MACE-MPA-0 (machine-learned potential) predicts that ordered In0.75Ga0.25As [P3m1, trigonal] has a unit-cell volume (8 atoms) of 226.9 Å³.

DFT (PBEsol) predicts that Bi3Mg2SbSi2 [C2, monoclinic] has a unit-cell volume of 512.1 Å³ and a number of formula units Z of 2.

HSE06+D3 predicts that awaruite (FeNi3) has a unit-cell volume (Z = 1) of 43.24 Å³.

HSE06 hybrid DFT predicts that BCoMgPd2 [P4/mmm, tetragonal] has a unit-cell volume (Z = 1) of 64.93 Å³.

PET-OMat-S (machine-learned potential) predicts that As2PbZn [I-42d, tetragonal] has a unit-cell volume of 443.6 Å³ and a number of atoms in the cell of 16.

r²SCAN+rVV10 predicts that Au3BiPd4Pt2 [P4mm, tetragonal] has a unit-cell volume of 328.0 Å³ and a number of formula units Z of 2.

r²SCAN+rVV10 gives As2Os2SeTe [P21, monoclinic] a unit-cell volume of 227.5 Å³ and a number of formula units Z of 2.

PBE0 predicts that Ca4OS3 [Pmn21, orthorhombic] has a unit-cell volume of 403.6 Å³ and a number of atoms in the cell of 16.

DFT (PBE) gives GeSiSn3 [R3m, rhombohedral] a unit-cell volume (hexagonal axes) of 913.5 Å³ and a number of formula units Z of 6.

rVV10 predicts that BrCl3W [Immm, orthorhombic] has a unit-cell volume (20 atoms) of 491.2 Å³.

r²SCAN+rVV10 gives tetragonal GeP [I4mm] a unit-cell volume of 71.07 Å³ and a number of atoms in the cell of 4.

r²SCAN+U gives Co2Li4O10Si3 [C2/c, monoclinic] a unit-cell volume (Z = 4) of 815.5 Å³.

PET-MAD-S 1.6 (machine-learned potential) gives Ge2Si4V3 [C2, monoclinic] a unit-cell volume (18 atoms) of 234.3 Å³.

rev-vdW-DF2 predicts that Ge2Te3 [P-3m1, trigonal] has a unit-cell volume of 137.9 Å³ and a number of atoms in the cell of 5.

MACE-MPA-0 (machine-learned potential) predicts that ordered Ba0.5Sr0.5ZrO3 [Imm2, orthorhombic] has a unit-cell volume of 298.4 Å³, a number of atoms in the cell of 20 and a volume per atom of 14.92 Å³.

DFT (PBEsol) predicts that La2CdSnO6 [P21/c] has a unit-cell volume of 282.6 Å³ and a number of atoms in the cell of 20.

r2SCAN meta-GGA gives AlCu2GaSe4 [C2, monoclinic] a unit-cell volume of 347.5 Å³ and a number of formula units Z of 2.

r²SCAN+SOC gives Mo5Nb3 [Cmmm, orthorhombic] a unit-cell volume of 262.8 Å³ and a number of atoms in the cell of 16.

DFT-LDA gives MgPb4S5 [R-3m, rhombohedral] a unit-cell volume (hexagonal axes, Z = 3) of 693.8 Å³.

MACE-MPA-0 (machine-learned potential) gives In3IrLa4 [Pmm2, orthorhombic] (remark: doubtful: it relaxed to a cell whose proportions differ from the given one's by over 8%) a unit-cell volume (8 atoms) of 243.0 Å³.

r²SCAN+rVV10 predicts that Al2GeHf [I-4m2, tetragonal] has a unit-cell volume (8 atoms) of 132.8 Å³.

revPBE+D3 gives rock-salt silver fluoride a unit-cell volume of 124.4 Å³ and a number of formula units Z of 4.

MACE-MPA-0 (machine-learned potential) predicts that La3LuMg2O8 [Amm2, orthorhombic] has a unit-cell volume (28 atoms) of 372.1 Å³.

r2SCAN meta-GGA gives HfZr2P2 [P4/mbm] a unit-cell volume of 176.6 Å³ and a number of formula units Z of 2.

r2SCAN meta-GGA gives gadolinium dicarbide [C2/c, monoclinic] a unit-cell volume (12 atoms) of 175.6 Å³.

BEEF-vdW predicts that iridium monosilicide [P21/c, monoclinic] has a unit-cell volume of 112.5 Å³ and a number of formula units Z of 4.

r2SCAN meta-GGA gives InNaO7P2 [P21/c, monoclinic] a unit-cell volume (Z = 4) of 560.1 Å³.

MACE-MPA-0 (machine-learned potential) predicts that Sr2ZrSnO6 [Pmm2] has a unit-cell volume of 143.4 Å³ and a number of atoms in the cell of 10.

DFT (PBEsol) gives ordered LuW0.5Mo0.5 [P4mm, tetragonal] a unit-cell volume (4 atoms) of 83.16 Å³.

optB88-vdW gives AgCuTi [P63/mmc, hexagonal] a unit-cell volume of 91.01 Å³ and a number of formula units Z of 2.

SevenNet-0 (machine-learned potential) gives AsNi5Zr [P4/mmm, tetragonal] a unit-cell volume (7 atoms) of 93.40 Å³.

r2SCAN meta-GGA gives AlPd2Sr [Pmmn, orthorhombic] a unit-cell volume of 176.7 Å³ and a number of formula units Z of 2.